Simulation summary

With HSEsol, we obtain for PdAg2S2 (Cmc2_1, no. 36) a volume of 18.3 Å³/atom.